Calculated properties

Task: estimate the DFT (r2SCAN) result for rhombohedral Nb₃CrFe₈ in R3m.
Answer: resistivity times mean free path along worst axis 25.9 ×10⁻¹⁶ Ω m² and spin polarisation of current -32 %

Task: estimate the DFT (r2SCAN) result for tetragonal Nb₁₄MoGa in P4/mmm.
Answer: mean Bader basin volume (Nb) 17.5 Å³, mean Bader basin volume (Mo) 19.1 Å³ and mean Bader basin volume (Ga) 18.7 Å³